{"formula": "Ti8Si2C3N", "sg": "Cm", "xc": "HSE06 hybrid DFT", "unit cell volume [Å³]": 345.5, "number of formula units Z": 2}
{"formula": "chalcopyrite cadmium germanium diarsenide", "xc": "r2SCAN meta-GGA", "cell volume [Å³]": 404.2, "number of atoms in the cell": 16}
{"formula": "GdP5", "sg": "P21/m", "xc": "r2SCAN meta-GGA", "unit-cell volume (Z = 2) [Å³]": 248.9, "volume per atom [Å³]": 20.74}
{"formula": "ZrFe2Co2Si2", "sg": "Pnnm", "xc": "r2SCAN meta-GGA", "unit cell volume [Å³]": 182.6, "number of atoms in the cell": 14, "volume per atom [Å³]": 13.04}